antimonene monolayer/CoSi2(111) by r2SCAN+rVV10 → unrelaxed work of separation W_sep 0.428 J/m^2, interlayer distance 2.85 Å, contact work function 5.02 eV, vacuum level (VL) shift due to the added sheet -0.489 eV
α-In2Se3 monolayer (octahedral In down)/Re(0001) by r2SCAN+rVV10 (remark: the sheet didn't stay whole) → unrelaxed work of separation W_sep 2.620 J/m^2, interlayer distance 2.11 Å, contact work function 5.208 eV, vacuum level (VL) shift due to the added sheet -0.912 eV